Compound	Symmetry	System	Theory	Remark	Result
Ba4RhGa3	Pmm2, orthorhombic	-	r²SCAN	metallic, and in good metals electrons carry most of the heat	ratio of bulk modulus to shear modulus 2.36; longitudinal wave velocity 2.66 km s⁻¹; transverse elastic wave velocity vt 1.38 km s⁻¹; mean sound velocity vm 1.55 km s⁻¹; Debye temperature (ΘD) 143 K; glass limit of κ_lat 0.29 W/(m·K)
Sr3Rh2Zn4	C2/m, monoclinic	-	r²SCAN	-	color coordinate L* 79; CIE a* -1; CIE b* -2; C*ab 2
SnS	P-1, triclinic	mobile electrons	HSE06 + spin-orbit coupling	-	900 K Seebeck coefficient when doped to 1e+18 carriers per cubic centimeter -514 uV/K; 900 K Seebeck coefficient when doped to 1e+19 carriers per cubic centimeter -325 uV/K; 900 K Seebeck coefficient when doped to 1e+20 carriers per cubic centimeter -161 uV/K
TaNbW6	Cmmm, orthorhombic	-	r²SCAN	-	minimum W–W interatomic distance 2.76 Å; Nb–W nearest-neighbor distance 2.77 Å; Ta–W nearest-neighbor distance 2.77 Å
Cr2Mn4Al3C3	C2/c, monoclinic	-	r²SCAN	-	net magnetization 0.0 μB/atom
Tm2O2(CN2)	P-3m1, trigonal	-	r2SCAN+rVV10	-	volume per atom 13 Å^3/atom
CsKH2	R3m, rhombohedral	keeping the CsRbH2 lattice	GGA-PBEsol	-	wavenumber of the lowest-lying optical phonon at the Brillouin zone centre (negative if imaginary) 46.89 cm⁻¹; mean clamped-ion dielectric constant 3.070; n_avg (long-wavelength limit, mean over directions) 1.752; double refraction (ne − no) 0.034
zinc-blende SiGe	F-43m	B on Si's site next to interstitial F, an ordered alloy	r²SCAN	B_Si–F_i(0) can rearrange into a lower defect; B_Si–F_i can rearrange into a lower defect	ε(0/2−) − Ev 0.64 eV
La6AsSe5	C2/m, monoclinic	-	r2SCAN+rVV10	-	As 4p-band center vs. EF (occupied states) -2.79 eV; 4p orbital population per Se atom (occupied states) 4.5; Se 4p-band center vs. EF (occupied states) -4.42 eV
AgFeCl3	C2/m, monoclinic	-	HSE06	-	largest sphere-integrated Fe moment magnitude 3.58 μ_B
CaAgBi2	P4/nmm	-	r2SCAN+rVV10	-	K0 49 GPa
Y3In3HfSe8	R-3m, rhombohedral	-	r2SCAN+rVV10	-	K0 37 GPa
a-Si79H21 (mass density 2.191 g cm⁻³)	-	-	r²SCAN	a learned potential made the glass	static dielectric constant 13.947
Sr2ZnBi2	Ibam, orthorhombic	-	r2SCAN+rVV10	-	elastic tensor component C44 14.2 GPa; elastic tensor component C55 21.6 GPa; elastic tensor component C66 17.5 GPa
In5CN4	I4/m, tetragonal	+2.25% biaxial strain parallel to (110), zero out-of-plane strain	GFN1-xTB (tight binding)	-	ΔE vs. the undeformed cell 12.87 meV atom⁻¹; average in-plane stress (σxx + σyy)/2 (tensile > 0) 5.936 GPa
CaTaN2	R-3m	(10-10) surface, 9.1 Å film	HSE06	-	computed band gap 0.0 eV